[EAM (force field)] Al2Cu [P4/mmm]: conventional cell volume (3 atoms) = 51.77 Å³
[PBEsol] C5 Sn4 W1 [P3m1]: unit cell volume (10 atoms) = 152.5 Å³, volume per atom = 15.25 Å³
[r2SCAN] Hf1 Zn5 [Cmmm]: volume of the unit cell = 184.3 Å³, number of atoms in the cell = 12
[r2SCAN] Hg1 K4 P2 [R-3m]: cell volume V (hexagonal axes) = 751.2 Å³, number of formula units Z = 3, volume per atom = 35.77 Å³
[MACE-MPA-0 (machine-learned potential)] Cs1 I6 Rb1 Sn1 [F-43m]: conventional cell volume (Z = 4) = 1701 Å³
[r2SCAN+rVV10] As6 Ce2 Pu1 Sr3 [C2/m]: unit cell volume (24 atoms) = 676.1 Å³
[HSE06] CdInGaSiAs4 [I-4]: unit cell volume (Z = 2) = 394.8 Å³, volume per atom = 24.68 Å³
[r2SCAN] C1 Sr1 Ti1 [P63/mmc]: volume of the unit cell = 116.9 Å³, number of formula units Z = 2
[TPSS] Hg1 Mg1 S2 [I-42d]: cell volume = 398.0 Å³, number of formula units Z = 4
[HSE06+D3] Y2GeCl2 [R-3m]: volume of the conventional unit cell (hexagonal axes) = 402.9 Å³, number of atoms in the cell = 15
[rVV10] Mg2 Ni1 [Fm-3m]: cell volume V (Z = 4) = 231.4 Å³
[MACE-MPA-0 (machine-learned potential)] Al1 C2 Ti1 V4 [P-6m2]: unit cell volume = 99.23 Å³, number of formula units Z = 1, volume per atom = 12.40 Å³
[LDA] ordered GaP0.5As0.5 [P3m1]: cell volume V (4 atoms) = 84.62 Å³
[r2SCAN] zinc metagermanate [Pnma]: unit cell volume = 186.2 Å³, number of atoms in the cell = 20, volume per atom = 9.310 Å³
[PBE+D3] Sr2CdGe2OS6 [P-421m]: cell volume = 571.4 Å³, number of atoms in the cell = 24, volume per atom = 23.81 Å³
[PET-MAD-S 1.6 (machine-learned potential)] K2 Mg1 S1 Se3 Zr1 [Pm]: volume of the conventional unit cell (8 atoms) = 203.0 Å³, volume per atom = 25.37 Å³